First-principles data

scheelite-type BaMoO4 (space group I41/a); r2SCANh; cell volume V (24 atoms): 400.3 Å³; volume per atom: 16.68 Å³
NaF5 (space group I41/amd); DFT-r2SCAN; cell volume V (24 atoms): 308.2 Å³
orthorhombic Co3OF5 (space group Pmn21); r2SCAN+U; volume of the conventional unit cell: 202.3 Å³; number of atoms in the cell: 18
monoclinic LaSc2F3At6 (space group Cm); r2SCAN+D3(BJ); cell volume V: 695.2 Å³; number of atoms in the cell: 24; volume per atom: 28.97 Å³